Ca2SF2 (P-3m1) was studied in HSE06+BSE, where its binding energy E_bind of the lowest momentum-direct exciton equals 0.585 eV, its energy of the lowest optically active exciton equals 4.209 eV and its n(589 nm) with excitonic effects equals 1.976. Within HSE06+BSE, CaSrSCl2 (P2/m) is found to have a binding energy E_bind of the lowest momentum-direct exciton of 0.923 eV and a n(589 nm) with excitonic effects of 1.965. CS2 (Cmce) (at 1.5 GPa) was studied in HSE06+BSE, where its binding energy E_bind of the lowest momentum-direct exciton equals 1.469 eV. SnPbO3 (R-3) was studied in HSE06+BSE, where its binding energy E_bind of the lowest momentum-direct exciton equals 0.479 eV, its energy of the lowest optically active exciton equals 3.776 eV, its absorption edge at α = 10 μm⁻¹ equals 3.586 eV, its reflectance R at λ = 589 nm equals 15.95 % and its real part of the complex refractive index at 589 nm equals 2.330. Within HSE06+BSE, La2Ba2O5 (P2_1/c) (remark: doubtful) is found to have a binding energy E_bind of the lowest momentum-direct exciton of 0.706 eV. A sheet of PtPd3Se8 (C2/m) (1 layer) was studied in HSE06+BSE, where its binding energy E_bind of the lowest momentum-direct exciton equals 0.375 eV and its energy of the lowest optically active exciton equals 1.108 eV. CaHe2TiF6 (Fm-3m) was studied in HSE06+BSE, where its binding energy E_bind of the lowest momentum-direct exciton equals 3.688 eV, its energy of the lowest optically active exciton equals 4.603 eV and its n(589 nm) with excitonic effects equals 1.569. KCN (R3m) (at 5 GPa) was studied in HSE06+BSE, where its binding energy E_bind of the lowest momentum-direct exciton equals 2.392 eV, its energy of the lowest optically active exciton equals 4.969 eV and its n(589 nm) with excitonic effects equals 1.713. Experiment gives KCN (Fm-3m) at ambient pressure a refractive index of 1.41 (single crystal, at 589 nm, 298 K). RbMgCsF4 (I4mm) was studied in HSE06+BSE, where its binding energy E_bind of the lowest momentum-direct exciton equals 1.276 eV, its energy of the lowest optically active exciton equals 7.174 eV and its n(589 nm) with excitonic effects equals 1.562. TiMgO3 (C2/m) (on the lattice of MgSiO3) was studied in G0W0+BSE, where its binding energy E_bind of the lowest momentum-direct exciton equals 1.484 eV, its energy of the lowest optically active exciton equals 4.965 eV and its n(589 nm) with excitonic effects equals 1.951. Experiment gives unstrained TiMgO3 (geikielite (hexagonal), R-3) a refractive index of 2.19 (mean index). Within HSE06+BSE, MoCaO4 (P4/nbm) is found to have a binding energy E_bind of the lowest momentum-direct exciton of 1.530 eV, an energy of the lowest optically active exciton of 3.502 eV, a reflectance R at λ = 589 nm of 12.69 % and a real part of the complex refractive index at 589 nm of 2.107. Experiment gives MoCaO4 (powellite, I41/a) a refractive index of 1.97 (at 589 nm, single listed index). C2H12B2N2 (P2_1/c) was studied in HSE06+BSE, where its binding energy E_bind of the lowest momentum-direct exciton equals 1.343 eV, its energy of the lowest optically active exciton equals 6.506 eV and its n(589 nm) with excitonic effects equals 1.718.